Simulation summary

PbCsOF (space group P4/nmm, No. 129) was studied in r2SCAN+rVV10, where its conventional cell volume equals 223.8 Å³, its number of formula units Z equals 2 and its volume per atom equals 27.97 Å³.
Within LDA+U, PtNiCa2O6 (space group P-3m1, No. 164) is found to have a unit cell volume of 116.0 Å³ and a number of atoms in the cell of 10.
SnRb4O4 (space group P-1, No. 2) was studied in MACE-MPA-0 (machine-learned potential), where its unit cell volume (Z = 2) equals 429.9 Å³ and its volume per atom equals 23.89 Å³.
zinc-blende aluminum arsenide was studied in MACE-MPA-0 (machine-learned potential), where its cell volume V equals 187.0 Å³ and its number of atoms in the cell equals 8.
FeAg4F7 (space group F-43m, No. 216) was studied in PBE+U, where its unit cell volume equals 904.8 Å³ and its number of formula units Z equals 4.
V6Na3N11 (space group P4bm, No. 100) was studied in PBEsol, where its unit-cell volume equals 552.2 Å³ and its number of atoms in the cell equals 40.
ordered Cd2P3I0.5Cl0.5 (space group C2, No. 5) was studied in PET-OMat-S (machine-learned potential), where its volume of the conventional unit cell (24 atoms) equals 578.8 Å³ and its volume per atom equals 24.12 Å³.
CeRu4Sn6 (space group I-42m) was studied in PBEsol, where its unit cell volume equals 455.8 Å³ and its number of atoms in the cell equals 22.
Within r²SCAN, Ta11Co2Se8 (space group Pnnm, No. 58) is found to have a unit-cell volume (42 atoms) of 811.9 Å³.
Within r²SCAN, CuK2Cs4Si2O8 (space group P4_2/mnm, No. 136) is found to have a unit-cell volume (Z = 2) of 668.8 Å³ and a volume per atom of 19.67 Å³.
perovskite KCuF3 (space group I4/mcm) was studied in AM05, where its volume of the unit cell equals 270.2 Å³, its number of atoms in the cell equals 20 and its volume per atom equals 13.51 Å³.
Zn2EuP2 (space group P-3m1, No. 164) was studied in r2SCAN+rVV10, where its cell volume equals 96.90 Å³ and its number of formula units Z equals 1.
Within PBE+D3, PbSnO2 (space group P4mm) is found to have a unit cell volume (4 atoms) of 79.09 Å³.
CuPdLi2 (space group Fm-3m, No. 225) was studied in r²SCAN, where its unit cell volume (Z = 4) equals 199.5 Å³.
Within r2SCAN+U, TaTi5AlMnO16 (space group P2, No. 3) is found to have a unit cell volume (Z = 1) of 242.2 Å³ and a volume per atom of 10.09 Å³.
Within revTPSS, FeLaB (space group I4/mmm, No. 139) is found to have a cell volume of 214.1 Å³ and a number of formula units Z of 4.
Within r²SCAN, Y2Cu2Au (space group C2/m) is found to have a unit cell volume (Z = 4) of 412.2 Å³ and a volume per atom of 20.61 Å³.
Within r2SCAN+D3(BJ), yttrium niobate (space group P2/c, No. 13) is found to have a unit cell volume (12 atoms) of 145.2 Å³.
GaAlP2 (space group P-4m2) was studied in PW91, where its conventional cell volume equals 83.47 Å³ and its number of atoms in the cell equals 4.
AuIrGe2 (space group Pmn2_1, No. 31) was studied in PBE, where its volume of the unit cell equals 138.2 Å³ and its number of formula units Z equals 2.
zinc bromide (space group I4_1/acd, No. 142) was studied in optB88-vdW, where its conventional cell volume equals 2787 Å³ and its number of formula units Z equals 32.
SnGeTe2 (space group Cm, No. 8) was studied in PW91, where its unit cell volume equals 243.6 Å³ and its number of formula units Z equals 2.
B2NAs (space group C2/m, No. 12) was studied in rev-vdW-DF2 (remark: doubtful: the cells may differ in a second way, such as a distortion that only some of them made, so their differences needn't come from the stated change), where its volume of the conventional unit cell (Z = 4) equals 174.7 Å³.
InAlO2 (space group I4mm, No. 107) was studied in MACE-MPA-0+D3(BJ) (machine-learned potential), where its unit cell volume equals 121.7 Å³, its number of formula units Z equals 2 and its volume per atom equals 15.22 Å³.